We ran PET-OMat-S (machine-learned potential) on Co5Ga6Mn (Cmmm, No. 65) and found that its unit-cell volume is 291.5 Å³ and its number of atoms in the cell is 24. We ran PBEsol on Ac4AsSe3 (Pm-3m, No. 221) and found that its unit-cell volume (8 atoms) is 245.3 Å³ and its volume per atom is 30.66 Å³. When Ga2AlPAs2 (C2) is calculated with LDA, the unit-cell volume (Z = 4) is 513.3 Å³. We ran PBE on CoMn (P4/mmm, No. 123) and found that its unit-cell volume is 21.08 Å³ and its number of formula units Z is 1. We ran r2SCAN+rVV10 on F7GeLiMn (P-3, No. 147) and found that its unit-cell volume (Z = 6) is 661.2 Å³. We ran PET-MAD-S 1.6 (machine-learned potential) on α-Li2O and found that its unit-cell volume is 95.61 Å³ and its number of formula units Z is 4. When cubic Br3CsSn (Pm-3m, No. 221) is calculated with PET-MAD-S 1.6 (machine-learned potential), the unit-cell volume (5 atoms) is 197.5 Å³. We ran r²SCAN on K2NpO4Rb (P4/mmm, No. 123) and found that its unit-cell volume (Z = 1) is 181.1 Å³. When B4CrFe (P-6m2, No. 187) is calculated with PET-OMat-S (machine-learned potential), the unit-cell volume is 47.13 Å³ and the number of formula units Z is 1. We ran r²SCAN on IrMgO6Sr2 (C2/m, No. 12) and found that its unit-cell volume (Z = 2) is 245.4 Å³. When Ni2SbZr5 (I4/mcm, No. 140) is calculated with r²SCAN, the unit-cell volume (32 atoms) is 638.7 Å³. When O5TiW (Pmn21, No. 31) is calculated with PET-OMat-S (machine-learned potential), the unit-cell volume is 190.1 Å³ and the number of atoms in the cell is 14. When PdSi3Tm2 (P6/mmm, No. 191) is calculated with r²SCAN, the unit-cell volume (Z = 2) is 224.3 Å³. We ran r2SCAN+rVV10 on SrCaGe (Pnma) and found that its unit-cell volume (Z = 4) is 361.0 Å³. When HgSTe3Zn3 (R3m, No. 160) is calculated with r²SCAN, the unit-cell volume (hexagonal axes) is 668.3 Å³ and the number of formula units Z is 3. When Cr2Ir (Fd-3m) is calculated with r2SCAN+rVV10, the unit-cell volume (Z = 8) is 289.2 Å³. We ran PBEsol on AgAsSr2 (R-3m, No. 166) and found that its unit-cell volume (hexagonal axes) is 391.7 Å³ and its number of formula units Z is 3. We ran RPBE on AuCl6K2Sb (Fm-3m, No. 225) and found that its unit-cell volume is 1316 Å³, its number of atoms in the cell is 40 and its volume per atom is 32.89 Å³. When KS2Tm (R-3m, No. 166) is calculated with PET-OMat-S (machine-learned potential), the unit-cell volume (hexagonal axes) is 305.8 Å³, the number of atoms in the cell is 12 and the volume per atom is 25.48 Å³. When AlGaIn2S4 (I-4, No. 82) is calculated with HSE06, the unit-cell volume is 402.1 Å³ and the number of formula units Z is 2. We ran r²SCAN on AlCsF4 (P4/mmm, No. 123) and found that its unit-cell volume (6 atoms) is 89.88 Å³ and its volume per atom is 14.98 Å³. When Al2Ni3Zn (P4/mmm, No. 123) is calculated with MACE-MPA-0 (machine-learned potential), the unit-cell volume is 72.33 Å³ and the number of atoms in the cell is 6. We ran PBEsol on LaLiPd (P-62m, No. 189) and found that its unit-cell volume (9 atoms) is 194.3 Å³. We ran r²SCAN on IrMgNbNi (F-43m, No. 216) and found that its unit-cell volume is 237.1 Å³, its number of formula units Z is 4 and its volume per atom is 14.82 Å³.